At the PBE level, FeCo (Pm-3m) shows a magnetic moment per formula unit of 4.38 μB.

According to PBE, Zr$_{5}$Pt$_{3}$ (P6$_{3}$/mcm) has a magnetic moment per formula unit of 0.00 μB.

According to r2SCAN+rVV10, Rb$_{2}$Ag$_{2}$SnSe$_{4}$ (C222) has a magnetic moment per formula unit of 0.00 μB.

At the r²SCAN level, FeSnF5 (I4) shows a magnetic moment per formula unit of 0.00 μB.

At the r²SCAN level, Cs$_{2}$NiAs$_{2}$ (Cmcm) shows a magnetic moment per formula unit of 0.00 μB.

According to PBEsol+SOC, PrMnSi (P4/nmm) (remark: doubtful) has a magnetic moment per formula unit of 0.37 μB.

At the r²SCAN level, Ti$_{3}$Au$_{2}$In (P4/mmm) (remark: doubtful; other calculations of this phase find no net moment) shows a magnetic moment per formula unit of 2.71 μB.

At the r²SCAN level, Sr$_{4}$FePtO$_{8}$ (Cmmm) shows a magnetic moment per formula unit of 0.00 μB.

According to HSE06, KYO$_{2}$ (P6$_{3}$/mmc) has a magnetic moment per formula unit of 0.00 μB.

According to r2SCAN+D4, Zr$_{3}$Se (P4$_{2}$/n) has a magnetic moment per formula unit of 0.00 μB.

According to r2SCAN+rVV10, TbSb3Se6 (P21/m) (remark: 4f moments left out) has a magnetic moment per formula unit of 0.00 μB.

According to OFR2, Co$_{2}$NiAl (P4/mmm) (remark: other calculations of this phase find no net moment) has a magnetic moment per formula unit of 2.96 μB.

At the HSE06 level, cementite (Fe3C) (Pnma) shows a magnetic moment per formula unit of 8.41 μB.

At the r²SCAN level, TaCo$_{2}$Os (P4/mmm) shows a magnetic moment per formula unit of 0.00 μB.

According to PBEsol, CoNi (Pmmn) has a magnetic moment per formula unit of 2.37 μB.

According to PBE+U, Li$_{4}$Ni$_{3}$TeO$_{8}$ (R-3m) (remark: another spin order may be lower) has a magnetic moment per formula unit of 6.00 μB.

According to LDA, V$_{5}$S$_{4}$ (I4/m) has a magnetic moment per formula unit of 0.00 μB.

At the r2SCAN+U+rVV10 level, MnAlI$_{5}$ (C2/c) shows a magnetic moment per formula unit of 0.00 μB.

According to r²SCAN, MgY$_{2}$Ni$_{9}$ (R3m) has a magnetic moment per formula unit of 2.77 μB.

According to r²SCAN, YTaN2 (P63/mmc) has a magnetic moment per formula unit of 0.00 μB.

According to r²SCAN, CaZn (Fd-3m) has a magnetic moment per formula unit of 0.00 μB.

At the r2SCAN+U level, Ba4Ni3O9 (Imm2) (remark: the magnetic order is undecided) shows a magnetic moment per formula unit of 2.00 μB.

At the revTPSS level, Co$_{2}$GaGe$_{2}$ (P-3m1) shows a magnetic moment per formula unit of 0.00 μB.

At the BLYP level, LiCrGe$_{2}$O$_{6}$ (P2$_{1}$/c) (remark: in its own antiferromagnetic order) shows a magnetic moment per formula unit of 0.00 μB.

At the PBEsol level, CoBr$_{2}$ (P-3m1) (remark: other calculations of this phase find no net moment) shows a magnetic moment per formula unit of 3.00 μB.

According to r²SCAN, BiTiNbO6 (Pna21) has a magnetic moment per formula unit of 0.00 μB.

According to LDA+U, LaBi$_{2}$FeO$_{6}$ (R3) (remark: another spin order may be lower) has a magnetic moment per formula unit of 5.0 μB.

According to r²SCAN, Sc$_{4}$NiTe (Pnma) has a magnetic moment per formula unit of 0.00 μB.

According to r²SCAN, Sr$_{2}$Pd$_{4}$Zn$_{5}$ (Fmmm) has a magnetic moment per formula unit of 0.00 μB.

According to vdW-DF-C09, VMn$_{3}$Te$_{8}$ (R-3m) has a magnetic moment per formula unit of 10.21 μB.

At the HSE06 level, Ti$_{4}$MnIr (P4/mmm) shows a magnetic moment per formula unit of 0.37 μB.

At the r²SCAN level, Mg$_{3}$Au$_{2}$In (Pmc2$_{1}$) shows a magnetic moment per formula unit of 0.00 μB.